Q: What does r²SCAN give for Ir₂TaTiLa (space group I-4m2, tetragonal)?
A: The perceptual lightness L* is 76, the color coordinate a* is -1, the CIELAB yellow-blue coordinate b* is 8 and the C*_ab is 8.